{"formula": "hafnium ditelluride (HfTe₂)", "sg": "R3̄m, rhombohedral", "xc": "optB86b-vdW", "unit-cell volume (hexagonal axes, Z = 3) [Å³]": 277.8, "volume per atom [Å³]": 30.86}
{"formula": "Ba2NaAuO4", "sg": "P4/mmm", "xc": "PBEsol", "unit-cell volume [Å³]": 131.0, "number of formula units Z": 1}
{"formula": "Al₅As₄P", "sg": "I4̄m2, tetragonal", "xc": "r²SCAN", "unit-cell volume [Å³]": 447.9, "number of atoms in the cell": 20}
{"formula": "Re2Os2N", "sg": "P63/mmc", "xc": "r²SCAN", "unit-cell volume (10 atoms) [Å³]": 124.6, "volume per atom [Å³]": 12.46}